formula	space group	theory	ΔEf [eV/atom]
Cu3Pt2Sr	No. 191	r²SCAN+SOC	-0.36
GeIn2Te3	No. 71	r²SCAN+rVV10	-0.25
Bi2Se6Sn3	No. 166	HSE06	-0.39
FeGa3N4	No. 156	r²SCAN	-0.49